Computed values

We ran r2SCAN meta-GGA on orthorhombic Na2MgScF7 (Imma) and found that its cell volume per atom is 12.9 Å³/atom.
We ran r2SCAN with spin–orbit coupling on holes in orthorhombic-I ZrO2 (Pbca) and found that its Seebeck coefficient at 600 K and a carrier concentration of 1e+18 cm⁻³ is 745 uV/K, its Seebeck coefficient at 600 K and a carrier concentration of 1e+19 cm⁻³ is 547 uV/K, its Seebeck coefficient at 600 K and a carrier concentration of 1e+20 cm⁻³ is 349 uV/K and its Seebeck coefficient at 600 K and a carrier concentration of 1e+21 cm⁻³ is 150 uV/K.
When Mg3AgIn2 (P4/mmm) is calculated with r2SCAN meta-GGA, the formation energy per atom is -0.14 eV per atom.
We ran HSEsol on the (010) surface of Sr2UCu2S5 (C2/m) (3.9 Å film) and found that its net spin moment is 0.20 μB per atom.
We ran r2SCAN meta-GGA on NaPuMoO4(SeO4) (I-4) and found that its absolute local spin moment on Pu including SOC is 4.27 μB and its spin contribution to the total magnetic moment with SOC is 4.87 μB per formula unit.
When amorphous Ta52Ga26Bi22 oxide is calculated with r2SCAN+rVV10 (remark: a learned potential made the glass; this method failed its lab check; its conductivities tend to be low), the Allen-Feldman thermal conductivity at 100 K is 0.323 W/mK, the Allen-Feldman thermal conductivity at 150 K is 0.431 W/mK, the Allen-Feldman thermal conductivity at 200 K is 0.509 W/mK, the Allen-Feldman thermal conductivity at 250 K is 0.567 W/mK, the Allen-Feldman thermal conductivity at 400 K is 0.665 W/mK and the Allen-Feldman thermal conductivity at 500 K is 0.697 W/mK.
When crystalline Ni on amorphous HfSiO4 with 7 O/nm² between them is calculated with r2SCAN meta-GGA (remark: a learned potential made the glass; this method failed its lab check), the eWF is 6.490 eV.
When trigonal Ni(BrO4)2·6H2O (P-3) is calculated with r2SCAN+rVV10, the modulus of elasticity in shear is 9.9 GPa, the Young's modulus (Y) is 26.2 GPa, the Poisson's coefficient ν is 0.33, the crystal density is 2.91 g/cm³, the bulk modulus B is 25.2 GPa and the Ranganathan–Ostoja-Starzewski anisotropy index is 0.77.
We ran r2SCAN+rVV10 on orthorhombic La3SbS2 (Immm) and found that its average net Bader charge per La atom is 1.58 e, its average net Bader charge per Sb atom is -1.69 e and its average net Bader charge per S atom is -1.53 e.
When Fm-3m CaSe(100) on F-43m TaRuSb(110) is calculated with r2SCAN+rVV10 with HSE06 band edges, the VBO (CaSe relative to TaRuSb) is -1.55 eV and the CBO (CaSe relative to TaRuSb) is 0.0488 eV.
We ran r2SCAN meta-GGA on Nb5S4 (I4/m) and found that its cell volume per atom is 17.3 Å³/atom.
We ran r2SCAN meta-GGA on hexagonal BaMgGa4 (P6/mmm) and found that its cell volume per atom is 22.8 Å³/atom.
We ran r2SCAN+rVV10 on C2/c BiVO4(010) with an I-42m Cu2ZnGeS4(001) overlayer and found that its work per unit area to separate the interface into two free surfaces is 0.796 J/m2, its minimum distance across the interface d_min is 2.07 Å and its interfacial dipole shift is -0.497 eV.
We ran optB86b-vdW on Ge3Se4 (C2/m) and found that its formation energy per atom is -0.19 eV per atom.
We ran r2SCAN with HSE06 band edges on ZrO2 with a crystalline Nb3Al overlayer (remark: a learned potential made the glass; doubtful) and found that its p-type barrier height is 4.072 eV.
We ran HSE06 with spin–orbit coupling on the InxGa1−xAs (x = 0.5)/AlAs heterojunction, pseudomorphic on In0.25Al0.75As(110) and found that its CBO (AlAs relative to In0.5Ga0.5As) is 0.544 eV, its VBO (In0.5Ga0.5As relative to AlAs) is 0.611 eV, its calculated band gap E_g of In0.5Ga0.5As is 0.756 eV and its calculated band gap E_g of AlAs is 1.91 eV.
When monoclinic CmIBr2 (C2/m) is calculated with r2SCAN+rVV10, the occupation number n_6d per Cm atom is 1.8, the occupation number n_5f per Cm atom is 7.1, the center of gravity of occupied Cm 5f states relative to the valence band edge E_v is -2.17 eV, the n(I 5p) per atom summed over filled states is 5.2, the centroid of the occupied I 5p PDOS (E_VBM = 0) is -0.92 eV and the n(Br 4p) per atom summed over filled states is 5.3.
When S on N's site next to interstitial N in wurtzite GaN (P63mc) is calculated with HSE06 hybrid DFT (remark: S_N–N_i(+4) has rearranged away from the named sites; S_N–N_i(+4) may not be converged), the E_bind (S_N⁺ + N_i³⁺ ⇌ (S_N-N_i)⁴⁺, positive if bound) is -2.13 eV.
We ran LAK on monoclinic Mg2Zn4S4TeSe (Cm) (remark: doubtful: it includes the strain energy of another functional's geometry) and found that its formation energy per atom is -1.13 eV per atom.
We ran HSE06 with spin–orbit coupling on conduction electrons in alpha-sodium monouranate (remark: The electrons are so heavy that they may hop rather than move in bands, which the calculation assumes) and found that its Seebeck coefficient at 300 K and a carrier concentration of 1e+18 cm⁻³ is -829 uV/K, its Seebeck coefficient at 300 K and a carrier concentration of 1e+19 cm⁻³ is -630 uV/K, its Seebeck coefficient at 300 K and a carrier concentration of 1e+20 cm⁻³ is -432 uV/K and its Seebeck coefficient at 300 K and a carrier concentration of 1e+21 cm⁻³ is -232 uV/K.
We ran r2SCAN meta-GGA on tetragonal Rb2SeCl4IBr (I4mm) and found that its ⟨ε_∞⟩ is 3.836, its isotropically averaged refractive index n(λ → ∞) is 1.959 and its signed birefringence (n_ε − n_ω) is 0.226.
When CsSm2Ag3Te5 (Cmcm) is calculated with r2SCAN+rVV10, the E(VB) − E(VB−1) is 0.08 eV.
When the point defect H_i in orthorhombic Ag5SbS4 (Cmc21) (under the most favorable growth conditions for the defect) is calculated with r2SCAN with HSE06 band edges, the formation energy (charge +1, Fermi level at VBM) is 0.19 eV and the formation energy (charge -1, Fermi level at VBM) is 2.67 eV.
When monoclinic La3Rh4In2 (C2/m) is calculated with r2SCAN meta-GGA, the product of resistivity and electron mean free path along the least favourable axis is 33.9 ×10⁻¹⁶ Ω m².
We ran r2SCAN meta-GGA on monoclinic Y2V4Si3C3 (C2/c) and found that its electric field gradient (EFG) V_zz at yttrium nuclei is -2.18 ×10²¹ V/m² and its η_Q(Y) is 0.80.
When the point defect V_Ba in tetragonal BaLa2ZnO5 (I4/mcm) (under the most favorable growth conditions for the defect) is calculated with r2SCAN with HSE06 band edges (remark: further charges may be stable), the formation energy (charge +2, Fermi level at VBM) is 3.39 eV, the formation energy (charge 0, Fermi level at VBM) is 4.17 eV, the formation energy (charge -1, Fermi level at VBM) is 4.32 eV and the formation energy (charge -2, Fermi level at VBM) is 4.94 eV.
When HfTi3Ru2 (P4/mmm) is calculated with r2SCAN meta-GGA, the absorption cross section per unit volume of a small sphere in water from 400 to 700 nm is 9.2 μm²/μm³ and the absorption cross section per unit volume of a small sphere in water from 700 to 1350 nm is 3.6 μm²/μm³.
When orthorhombic ZrW3B4 (Pmm2) is calculated with PET-OMAD-S (machine-learned potential), the lowest zone-center optical phonon frequency (negative if imaginary) is 110.9 cm-1.
When BeSe (P4/nmm) is calculated with r2SCAN+rVV10, the electric field gradient (EFG) V_zz at beryllium nuclei is 0.00 ×10²¹ V/m², the electric field gradient (EFG) V_zz at selenium nuclei is -1.95 ×10²¹ V/m² and the η_Q(Se) is 0.00.
When Pd2AuZn6 (P-62m) is calculated with r2SCAN meta-GGA, the absorption cross section per unit volume of a small sphere in water from 400 to 700 nm is 21 μm²/μm³ and the absorption cross section per unit volume of a small sphere in water from 700 to 1350 nm is 1.9 μm²/μm³.
When monoclinic Zr2HfTaC2N2 (C2/m) is calculated with SevenNet-0 (machine-learned potential), the bulk elastic modulus is 255 GPa.
When P-3m1 Mg3Nb6O11(0001) with a R-3c InF3(01-12) overlayer is calculated with r2SCAN+rVV10, the work per unit area to separate the interface into two free surfaces is 2.13 J/m2, the minimum distance across the interface d_min is 1.93 Å and the interfacial dipole shift is 2.58 eV.